First-principles data

At the r²SCAN+rVV10 level, Rb₂Hg₂Bi (#71) shows a N(E_F) of 0.30 per eV per atom.